First-principles data

Ge3CSi12 (R3) | GFN1-xTB (tight binding) | unit cell volume (hexagonal axes): 914.3 Å³ | number of formula units Z: 3
K2Fe2Cl7 (C2/m) | r²SCAN+U+rVV10 | unit-cell volume (Z = 2): 690.4 Å³
Sb2S3 (C2/m) | MACE-MPA-0+D3(BJ) (machine-learned potential) | volume of the conventional unit cell (Z = 4): 487.6 Å³
K3Li5Bi2 (P-3m1) | GGA-PBEsol | unit cell volume: 335.6 Å³ | number of formula units Z: 1
monoclinic Sr₂AsBr (C2/m, #12) | r2SCAN meta-GGA | cell volume V: 265.8 Å³ | number of atoms in the cell: 8
tetragonal Ca₂HfO₄ (I4/mmm, #139) | vdW-DF3-opt2 | conventional cell volume (14 atoms): 198.0 Å³
orthorhombic Pd₆CuAu₂Zn₃ (Cmmm, #65) | r2SCAN meta-GGA | cell volume V (24 atoms): 350.8 Å³ | volume per atom: 14.62 Å³
cubic K₂InPuO₆ (Fm-3m, #225) | r2SCAN meta-GGA | unit cell volume: 575.2 Å³ | number of atoms in the cell: 40
hexagonal Tm₂S₃ (P6₃/mcm, #193) | r2SCAN meta-GGA | conventional cell volume: 554.8 Å³ | number of atoms in the cell: 20
delta′-NbN (P6₃/mmc, #194) | GGA-PBE | volume of the conventional unit cell (4 atoms): 43.38 Å³
rhombohedral Rb₄NaEr₂(SeO₃)F₉ (R3m, #160) | r²SCAN+rVV10 | volume of the conventional unit cell (hexagonal axes): 984.0 Å³ | number of formula units Z: 3 | volume per atom: 16.40 Å³
Fe3Pd13 (Im-3m) | r2SCAN meta-GGA | unit cell volume: 464.6 Å³ | number of atoms in the cell: 32
Ga6P5As (C222) | PET-OMat-S (machine-learned potential) | unit-cell volume (Z = 2): 511.8 Å³
rhombohedral B₅As₂P₃ (R3m, #160) | GGA-PBEsol | cell volume V (hexagonal axes, Z = 3): 370.1 Å³
tetragonal MgTaN₂ (P4/mmm, #123) | PET-OMAD-S (machine-learned potential) | unit-cell volume: 40.38 Å³ | number of formula units Z: 1 | volume per atom: 10.10 Å³
orthorhombic Rh₂Zr₃Cd (Fmmm, #69) | GGA-PBEsol | unit cell volume (24 atoms): 500.3 Å³
monoclinic Ca₃V₂O₈ (C2/m, #12) | r²SCAN+U | unit cell volume (Z = 2): 336.7 Å³ | volume per atom: 12.95 Å³
rhombohedral Fe₂Co₃Ni₃ (R-3m, #166) | GGA-PBE | unit-cell volume (hexagonal axes): 270.3 Å³ | number of formula units Z: 3
monoclinic CuBi₂VO₆ (C2/m, #12) | HISS (remark: doubtful: a missing or small moment may come from starting with too little spin, or none) | unit cell volume (20 atoms): 248.4 Å³ | volume per atom: 12.42 Å³
K3Ba2Pd2Cl11 (I4/mmm) | r²SCAN+rVV10 | unit-cell volume: 948.2 Å³ | number of atoms in the cell: 36
V2Pt3 (Immm) | MACE-MPA-0 (machine-learned potential) | unit cell volume (Z = 2): 145.6 Å³
Rb3K(BF4)4 (P-4m2) | r2SCAN meta-GGA | unit cell volume (24 atoms): 347.0 Å³
hexagonal AlB₃N₄ (P-6m2, #187) | MACE-MPA-0+D3(BJ) (machine-learned potential) | unit cell volume (8 atoms): 84.50 Å³
monoclinic SrGeP₂O₈ (C2/m, #12) | CAM-B3LYP | unit cell volume: 296.6 Å³ | number of atoms in the cell: 24